ytterbium palladium germanide YbPd2Ge2 [I4/mmm, tetragonal]
functional: r2SCAN
remark: metallic, and in good metals electrons carry most of the heat
K/G: 3.42
compressional wave velocity: 3.90 km/s
transverse elastic wave velocity v_t: 1.79 km/s
average speed of sound: 2.01 km/s
characteristic Debye temperature Θ: 227 K
κ_L,min: 0.60 W/m·K

AgGaSiSe4 [I-4]
functional: r2SCAN+rVV10
K/G: 2.28
compressional wave velocity: 3.55 km/s
transverse elastic wave velocity v_t: 1.86 km/s
average speed of sound: 2.08 km/s
characteristic Debye temperature Θ: 213 K
κ_L,min: 0.47 W/m·K